DFT results

formula & functional & near-Fermi-level density of states (DOS, window half-width ≈ 0.4 eV) [states/eV per atom] & spin polarisation near the Fermi level [%] & highest spin moment of any atom [μ_B] \\
\hline
1T-vanadium diselenide & rev-vdW-DF2 & 0.662 & 3.30 & 0.454 \\